Q: What does r2SCAN+U give for Mg1 O12 V3 Y4 (P-1)?
A: The electron effective mass along [001] is 6.3 m_0 and the effective mass of electrons in the [110] direction is 28 m_0.

Task: estimate the r2SCAN result for the (110) surface of Mg4CuGa (I422) (ending in half a plane of Mg over Mg).
Answer: WF 3.67 eV